First-principles data

## AcBiFe2O6 [Cm]
r²SCAN+rVV10 results
total magnetic moment per formula unit: 0.00 μB